First-principles data

Sr$_{4}$Zr$_{4}$O$_{11}$ (space group P1), at 300 K by DFT (r2SCAN) -> lattice thermal conductivity κ$_{L}$ of an individual 100 nm crystallite along the a axis 1.9 W/(m K), intragrain lattice thermal conductivity along b for a grain size of 100 nm 1.8 W/(m K), grain-interior phonon thermal conductivity parallel to c at 100 nm grain size 1.9 W/(m K)
Zn$_{2}$BeO$_{3}$ (space group Cmc2$_{1}$) by r²SCAN+rVV10 -> total magnetic moment per atom 0.00 μB/atom
Sc4GaSiO (space group Cmcm) by DFT (r2SCAN) (remark: metallic, and in good metals electrons carry most of the heat) -> Pugh's ratio B/G 1.70, P-wave velocity V$_{P}$ 6.81 km/s, transverse sound velocity 3.91 km/s, Debye velocity 4.34 km/s, θ$_{D}$ 492 K, amorphous limit of the lattice thermal conductivity 1.2 W/(m K)
orthorhombic LaTaO$_{4}$, native La interstitial, in the growth that favours it most by r²SCAN with HSE06 band edges (remark: further charges may be stable; The perfect crystal gains by a distortion that a defect or a carrier set off in another calculation, so it is probably unstable at 0 K, and these numbers are for the undistorted form) -> midgap formation energy -0.70 eV
Y4Te2SeS (space group P2/m) by hybrid DFT (HSE06) -> calculated electronic band gap 0.00 eV
Th5Pt4Cd (space group Pbam) by DFT (r2SCAN) -> total magnetic moment per atom 0.05 μB/atom
La$_{3}$Mg$_{4}$Si$_{4}$ (space group Immm) by DFT (r2SCAN) -> E$_{form}$ -0.53 eV/atom
CaF2 (space group Fm-3m), La on Ca's site next to O on F's site by PBE0 (remark: the host may rearrange around La_Ca–O_F(+2); the host may rearrange around O_F(+1)) -> association energy (La$_\text{Ca}^{+1}$ + O$_\text{F}^{+1}$ ⇌ (La$_\text{Ca}$-O$_\text{F}$)$^{+2}$, energy released on pairing) -0.51 eV
C8H16N2O8S2 (space group P-1), at 6 GPa by DFT (LDA) -> calculated electronic band gap 2.61 eV
NaCl-type NdP(111), a half-occupied layer of P termination above Nd by DFT (r2SCAN) -> surface energy γ 1.79 J/m2
CaH$_{2}$PbO$_{2}$Br$_{2}$ (space group Cm), S substituting for O (3-fold site), 1 in 8 by GW (G0W0@r²SCAN) -> calculated maximum gap around the Fermi energy 4.425 eV, calculated E$_{LUMO}$ − E$_{HOMO}$ 4.425 eV
CaBi2F8 (space group I4/mmm) by DFT (r2SCAN) -> V/N 15.7 Å³ per atom
Ni$_{3}$VS$_{4}$ (space group P-43m) by DFT (r2SCAN) -> CIELAB lightness 68, CIE a* -3, yellowness (b*) 1, CIE 1976 a,b chroma 3
RbNaMoO$_{4}$ (space group P2$_{1}$/m) by DFT (r2SCAN) -> Rb 4p orbital occupancy per atom 6.0, rubidium 4p band centre (filled states only, valence band top at zero) -8.20 eV, Mo 4d orbital occupancy per atom 3.5, molybdenum 4d band centre (filled states only, valence band top at zero) -3.02 eV, O 2p orbital occupancy per atom 4.9, oxygen 2p band centre (filled states only, valence band top at zero) -1.28 eV
MnF$_{3}$ (space group Pbam) by r²SCAN+U (remark: has imaginary modes; without LO-TO splitting) -> highest optical phonon frequency at Γ 592 cm⁻¹
La$_{2}$PdAuZn$_{4}$ (space group Amm2) by DFT (r2SCAN) -> Au 5d orbital occupancy per atom 9.6, E$_{F}$-referenced center of mass of the occupied Au 5d partial DOS -5.20 eV, Zn 3d orbital occupancy per atom 10, E$_{F}$-referenced center of mass of the occupied Zn 3d partial DOS -7.37 eV
Hf$_{3}$Zn$_{3}$N (space group Fd-3m) by DFT (r2SCAN) -> 11 component of the elastic stiffness tensor in Voigt notation 278 GPa, 12 component of the elastic stiffness tensor in Voigt notation 85.5 GPa, 44 component of the elastic stiffness tensor in Voigt notation 93.9 GPa
ScCuAg (space group P4/nmm) by DFT (r2SCAN) -> E$_{form}$ -0.25 eV/atom
Zr2FePtSb2 (space group I-42d), at 300 K by DFT (r2SCAN) -> frequency at which the normalised accumulated lattice thermal conductivity for 100 nm crystallites reaches 50% 78 cm⁻¹, frequency at which the normalised accumulated lattice thermal conductivity for 100 nm crystallites reaches 90% 178 cm⁻¹
Na6OSI2 (space group Fm-3m) by DFT (r2SCAN) -> E$_{form}$ -1.38 eV/atom
V$_{2}$RuPt (space group C2/m) by DFT (r2SCAN) -> 46 component of the elastic stiffness tensor in Voigt notation -33.4 GPa
CoIn2O4 (space group Fd-3m) by r²SCAN+U shifted to the HSE06 gap -> direct-transition absorption coefficient α(589 nm) 0.00 per μm, ideal solar cell efficiency for a 0.5 μm thick absorber with direct absorption only 1.8 %
cubic zinc sulfide (110)/trigonal praseodymium oxysulfide (01-11) interface by r²SCAN+rVV10 -> ideal work of separation (W$_{sep}$) 0.75 J/m2, smallest cross-interface atomic separation 1.98 Å, interface dipole barrier 1.16 eV
Sr$_{6}$Mg$_{2}$N (space group Fm-3m) by DFT (r2SCAN) -> magnetic polarization J 0.042 T, spin polarization P at the Fermi energy 10 %
Zr$_{2}$CoS$_{4}$(010) (space group Cm), 7.2 Å film by HSE12s -> total magnetic moment per atom 0.14 μB/atom
Cs$_{3}$Zn(NO$_{3}$)I$_{4}$ (space group Pnma) by r²SCAN+rVV10 -> Cs 5p orbital occupancy per atom 6.0, cesium 5p band centre (filled states only, valence band top at zero) -6.78 eV, Zn 3d orbital occupancy per atom 10, zinc 3d band centre (filled states only, valence band top at zero) -5.84 eV, N 2p orbital occupancy per atom 1.8, nitrogen 2p band centre (filled states only, valence band top at zero) -8.15 eV
Ca2Zn2Sb3 (space group C2/m) by r²SCAN+rVV10 shifted to the HSE06 gap -> calculated onset–gap separation (E$_{onset}$ − E$_{gap}$) 0.40 eV, E$_{onset}$ (direct absorption, α = 10/μm) 1.42 eV, direct-transition absorption coefficient α(589 nm) 18 per μm, ideal solar cell efficiency for a 0.5 μm thick absorber with direct absorption only 12.2 %
Y$_{3}$Hf$_{2}$N$_{4}$ (space group P-3m1) by rev-vdW-DF2 -> mass per unit volume 8.44 g/cm³, energy relative to competing phases 46 meV/atom, D(E$_{F}$) 0.49 per eV per atom
Lu2Pt2In (space group P4/mbm) by rMS-RPBEl -> V/N 20.8 Å³ per atom
NaCu$_{2}$O$_{2}$ (space group Pnma), at 300 K by DFT (r2SCAN) -> frequency ω at which the normalized cumulative κ$_{L}$ reaches 50% 70 cm⁻¹, frequency ω at which the normalized cumulative κ$_{L}$ reaches 90% 197 cm⁻¹
YAl (space group Pbcm) by DFT (r2SCAN) -> CIELAB lightness 78, CIE a* 1, yellowness (b*) 4, CIE 1976 a,b chroma 4
C$_{12}$H$_{12}$N$_{2}$Te$_{2}$ (space group P-1), -1.2% uniaxial strain along [001] by r²SCAN+D3(BJ) -> calculated smallest direct gap 1.586 eV